r2SCAN gives the (001) surface of SrRuO4 (I41/a) a surface energy per unit area of 0.44 J/m2.
r2SCAN predicts that the (-111) face of Hf2Ta4Rh5Ir2Sb7 (P1, #1) (remark: may be polar) has a surface energy per unit area of 1.81 J/m2.
r2SCAN+rVV10 predicts that the (010) surface of BaCaTi2O6 (Amm2) has a surface energy per unit area of 1.40 J/m2.
r2SCAN+rVV10 gives the (10-17) face of SrCdInSb2 (R-3m, #166) a surface energy per unit area of 0.47 J/m2.